Computed values

LiCeAgSe3 [No. 11] by r2SCAN → magnetic moment per atom 0.00 μB/atom
Lu2Ru2O7 [Fd-3m] by PBEsol → magnetic moment per atom 0.07 μB/atom
D019 WCo3 [No. 194], uniaxial [0001] strain of -1% by PBEsol → magnetic moment per atom 0.17 μB/atom
Ca3Ni2Zn2As4 [No. 164] by r2SCAN → magnetic moment per atom 0.05 μB/atom
K3Ba2NpS6 [C2/m] by r2SCAN+rVV10 → magnetic moment per atom 0.00 μB/atom
Y6MnGe2S14 [No. 143] by r2SCAN → magnetic moment per atom 0.00 μB/atom
MgLu2IrO6 [No. 148] by PBEsol+U → magnetic moment per atom 0.09 μB/atom
TaTi2MoP4 [No. 25] by LDA → magnetic moment per atom 0.03 μB/atom
TlNdTe2 [No. 166] by r2SCAN+rVV10 (remark: 4f moments left out) → magnetic moment per atom 0.00 μB/atom
ScPtAs [No. 62] by r2SCAN+rVV10 → magnetic moment per atom 0.00 μB/atom
Na2LiCrBr6 [No. 146] by r2SCAN+U+rVV10 → magnetic moment per atom 0.30 μB/atom
TiNiGe [No. 62] by r2SCAN → magnetic moment per atom 0.00 μB/atom
AgZn2InS4 [Pmn21] by r2SCAN → magnetic moment per atom 0.00 μB/atom
MnCu4In [No. 216], FM configuration by OFR2 → magnetic moment per atom 0.68 μB/atom
La2NiVO6 [No. 148] by r2SCAN+rVV10 → magnetic moment per atom 0.10 μB/atom
Sc2NiS [No. 63] by r2SCAN → magnetic moment per atom 0.00 μB/atom
AcCoNi4 [No. 65] by PBEsol → magnetic moment per atom 0.45 μB/atom
Cr2O [No. 164], with the lattice vectors of V2O by MS2 → magnetic moment per atom 0.93 μB/atom
Ca2FeGaO5 [No. 62] by r2SCAN+U → magnetic moment per atom 0.00 μB/atom
MgZrMn2Ge2 [No. 99] by r2SCAN → magnetic moment per atom 0.00 μB/atom
Na2AgTcF8 [No. 65] by r2SCAN → magnetic moment per atom 0.00 μB/atom
In2TeO6 [P321] by HSE06 → magnetic moment per atom 0.00 μB/atom
LiRhZn2 [No. 225] by r2SCAN → magnetic moment per atom 0.00 μB/atom
Li2CaTiO4 [No. 62] by r2SCAN → magnetic moment per atom 0.00 μB/atom